formula	symmetry	theory	DOS at the Fermi level [per eV per atom]
Nb5Ga4	P63/mcm, #193	DFT-r2SCAN	0.37
Sc3ZrGa12	P4/mmm	DFT-r2SCAN	0.37
Ta3WMo8	Immm, #71	DFT-r2SCAN	0.44
Mg7Zn2In2	C2/m, #12	DFT-r2SCAN	0.36
FeCo2Ni	I-4m2, #119	DFT-r2SCAN	0.67
MgCu2-type PrFe2	-	DFT-r2SCAN	0.89
La2YNi	Cmcm, #63	DFT-r2SCAN	0.88
Ba3CrN3	P63/m, #176	DFT-r2SCAN	0.12